Calculated properties

According to r²SCAN+rVV10, GaPTeSe3 (space group P1) has a modulus of rigidity (G) of 14.8 GPa, a Young's modulus of elasticity of 36.8 GPa, a ν of 0.24, a density ρ of 4.67 g cm⁻³, a modulus of hydrostatic compression of 22.0 GPa and a universal elastic anisotropy (AU) of 3.5.
At the r²SCAN with HSE06 band edges level, interstitial N in Ca3Ga2N4 (space group C2/c) shows a number of unpaired spins in charge state +2 of 1, a number of unpaired spins in charge state 0 of 1 and a number of unpaired spins in charge state -1 of 0.00.
According to SevenNet-l3i5 (machine-learned potential), tetragonal AlFeRe (space group I4mm, tetragonal) (remark: doubtful: it relaxed to a cell whose proportions differ from the given one's by over 8%) has a Voigt–Reuss–Hill shear modulus of 56.89 GPa, a Young's modulus (Voigt–Reuss–Hill average) of 150.9 GPa, a C11 of 180.5 GPa, a C12 of 90.33 GPa, a C13 of 193.9 GPa and a C33 of 357.5 GPa.
According to r2SCAN, orthorhombic Sc2TeSe2 (space group Immm, orthorhombic) has an electron-phonon contribution to the band gap temperature coefficient at 300 K (fixed lattice) of -0.12 meV/K, a band gap ZPR at fixed lattice parameters of -54 meV and a fixed-lattice el-ph ΔEg(300 K) including ZPR of -74 meV.
According to r²SCAN+rVV10, the NbC(100) [Fm-3m]/RbGeI3(100) [Pm-3m] interface has a shortest interatomic distance across the interface of 2.07 Å and an interface dipole of -1.83 eV.
At the r²SCAN+rVV10 level, the CoPt(001) [P4/mmm]/ZrO2(001) [P42/nmc] interface, coincidence cell 2 shows a shortest interatomic distance across the interface of 2.02 Å and an interface dipole of 0.0248 eV.
At the r²SCAN-L level, cubic RhZrLiSi (space group F-43m, cubic) shows an E_form of -0.7 eV atom⁻¹.
According to r²SCAN+rVV10 with HSE06 band edges, an In-on-P antisite defect (In_{P}) in monoclinic In2Ba3P4 (space group C2/c, monoclinic) (site 8f at 0.12 0.33 0.03) (remark: further charges may be stable) has a PL band width W(300 K) for electron capture by the 0 state of 0.29 eV.
At the r2SCAN level, Ti2CSb (space group P63/mmc) shows a compression modulus of 146 GPa.
According to r2SCAN, monoclinic BiPbPt (space group P2/m, monoclinic) has a compression modulus of 75 GPa.
At the r2SCAN level, tetragonal CaCs2F4 (space group I4/mmm, tetragonal) shows a modulus of rigidity (G) of 16.5 GPa, a Young's modulus of elasticity of 43.3 GPa, a ν of 0.31, a density ρ of 4.23 g cm⁻³, a modulus of hydrostatic compression of 37.8 GPa and a universal elastic anisotropy (AU) of 1.2.
At the r²SCAN shifted to the HSE06 gap level, triclinic GaPuO6H2 (space group P-1, triclinic) shows a direct absorption onset at α = 1 μm⁻¹ of 3.07 eV, a computed E_onset − Eg of 0.21 eV, a direct absorption onset at α = 10 μm⁻¹ of 3.49 eV, a coefficient of direct absorption for 589 nm light of 0.00 per μm and an ideal solar cell efficiency for a 0.5 μm thick absorber with direct absorption only of 4.0 %.
According to r²SCAN+rVV10 with HSE06 band edges, Au(001) bonded to antifluorite-type Li2O(111) has an n-type Schottky barrier height of 5.12 eV.
When AgInTe2 (I-42d) is measured, the band gap is 1.0 eV (bulk). According to r²SCAN with spin-orbit coupling, by independent particles and with the shift to HSE06's gap, where absorption reaches 1 per μm, tetragonal silver indium telluride (AgInTe2) (space group I-42d, tetragonal) (on the r2SCAN+rVV10 structure) has a computed optical band gap of 0.95 eV.
At the r2SCAN level, ScMg2Rh (space group Cmcm) shows a ⟨V_Bader⟩(Sc) of 13.9 Å3, a ⟨V_Bader⟩(Mg) of 9.8 Å3 and a ⟨V_Bader⟩(Rh) of 45.0 Å3.
According to r²SCAN+U, monoclinic NiSr2F8 (space group C2/m, monoclinic) has a ⟨V_Bader⟩(Sr) of 16.5 Å3, a ⟨V_Bader⟩(Ni) of 6.0 Å3 and a ⟨V_Bader⟩(F) of 15.1 Å3.